Calculated properties

Task: estimate the LDA result for Fe2PdPt (I-4m2, no. 119) (remark: another spin order may be lower).
Answer: net magnetic moment per formula unit 6.43 μB

Q: What does r2SCAN+U give for GeVO(PO4) (P-1, no. 2)?
A: The net magnetic moment per formula unit is 0.00 μB.

Task: estimate the optPBE-vdW result for Co2NiIn2 (R3m, no. 160) (remark: doubtful: it relaxed to a cell whose proportions differ from the given one's by over 8%; another spin order may be lower).
Answer: net magnetic moment per formula unit 2.80 μB

Q: What does r²SCAN give for Y2GeSi (P2_1/m, no. 11)?
A: The net magnetic moment per formula unit is 0.00 μB.

Q: What does r2SCAN+rVV10 give for gadolinium oxybromide (GdOBr) (P4/nmm, no. 129)?
A: The net magnetic moment per formula unit is 0.00 μB.

Q: What does r²SCAN give for BeB2CN4 (I-42m, no. 121)?
A: The net magnetic moment per formula unit is 0.00 μB.

Q: What does r²SCAN give for Hf5NbN6 (C2/m, no. 12)?
A: The net magnetic moment per formula unit is 0.00 μB.

Q: What does PBE give for Ba3Nb2S8 (R-3m, no. 166)?
A: The net magnetic moment per formula unit is 0.00 μB.